Crystal	Space group	Theory	Cell volume V [Å³]	Number of formula units Z
Co3NV	Pm-3m	DFT-PBE	52.74	1